First-principles data

With DFT-HSE06, we obtain for a-(SiO2)0.592(Al2O3)0.268(Y2O3)0.141 (remark: a learned potential made the glass) a theoretical energy gap including band tails of 5.601 eV.
Calculations on melt-quenched amorphous AlSiTaOxNy (Al:Si:Ta = 42:40:18, O:N = 79:21) with DFT-HSE06 (remark: a learned potential made the glass) yield a theoretical energy gap including band tails of 3.906 eV.
Calculations on melt-quenched amorphous SiYOxNy (Si:Y = 60:40, O:N = 64:36) with DFT-HSE06 (remark: a learned potential made the glass) yield a theoretical energy gap including band tails of 4.398 eV.
With DFT-HSE06, we obtain for amorphous Si64Y36 oxynitride with 40% N (remark: a learned potential made the glass) a theoretical energy gap including band tails of 4.444 eV.
With DFT-r2SCAN, we obtain for melt-quenched amorphous SiLaMgOxNy (Si:La:Mg = 47:44:9, O:N = 82:18) (remark: a learned potential made the glass) a theoretical energy gap including band tails of 3.605 eV.